{"compound": "tetragonal As2Ni2Y", "space_group": "P4/nmm", "method": "DFT (r2SCAN)", "E_f [eV per atom]": -0.85}
{"compound": "AcBiO4", "space_group": "P21/c", "method": "DFT (r2SCAN)", "E_f [eV per atom]": -2.17}